Simulation summary

monoclinic Ga2TaO3 (P21/c) / DFT (r2SCAN) / theoretical density: 7.40 g/cm³ / energy above the lowest-energy combination of other phases: 123 meV per atom / atomization energy per atom: 5.67 eV atom⁻¹ / DOS(EF): 0.16 per eV per atom
Lu3Si5/CdTe (001) / r2SCAN with HSE06 band edges (remark: this method failed a lab check: a barrier's change between two contacts on one III–V crystal; this method failed a lab check: a barrier's change between two nitrides or other such compounds on Si or Ge) / n-type Schottky barrier height: 0.29 eV / p-type Schottky barrier height: 0.96 eV
a-Nb0.6Si0.4O2.3–4H-SiC interface / r2SCAN with hybrid band edges (remark: a learned potential made the glass) / valence band lineup (4H-SiC measured from Nb0.6Si0.4O2.3): 2.658 eV
cubic LaInF6 (Fm-3m), +1% equibiaxial strain in (001) / vdW-DF3-opt1 (remark: without LO-TO splitting) / highest phonon wavenumber at q = 0 (without LO–TO splitting): 566 cm^-1
orthorhombic NH4At (Imm2), -2% equibiaxial strain in (001) / DFT (r2SCAN) (remark: doubtful: two programs disagree under PBEsol) / lowest optical-branch frequency at the BZ center (negative for an imaginary mode): -117.6 cm^-1
trigonal ZrSnSSe3 (P3m1) / PET-MAD-S 1.6+D3(BJ) (machine-learned potential) (remark: without LO-TO splitting) / highest phonon wavenumber at q = 0 (without LO–TO splitting): 301 cm^-1
cubic La4As3 (I-43d), neutral vacancy on the La sublattice, lanthanum chemical potential at its upper limit / r2SCAN+rVV10 / formation enthalpy: 2.01 eV
tetragonal CaAuZnSi2(112) slab (I-4m2), top layer Si, then CaAuZn / DFT (r2SCAN) / mean in-plane tensile surface stress: 1.6 N/m
Ba2ZnGe (P21/m) / DFT (r2SCAN) / compression modulus: 23 GPa
trigonal Ti3MoGe2 (P-3m1) / PET-OMat-S (machine-learned potential) (remark: without LO-TO splitting) / highest phonon wavenumber at q = 0 (without LO–TO splitting): 303 cm^-1
tetragonal Sr3MnSnO7 (I4mm) / r2SCAN+U shifted to the HSE06 gap / calculated offset of the absorption onset above the band gap: 0.35 eV / photon energy at which the direct absorption coefficient reaches 10 μm⁻¹: 2.80 eV / α_dir(589 nm): 0.054 per μm / photovoltaic efficiency limit of a 0.5 μm film from direct optical transitions: 16.1 %
monoclinic Hf2ZrS2TeSe3 (Cm) / r2SCAN+D3(BJ) / theoretical density: 6.278 g/cm³ / average nearest-neighbor distance: 2.631 Å / a: 14.24 Å / unit-cell parameter b: 3.761 Å / lattice constant c: 9.052 Å / β (conventional cell): 106.9 °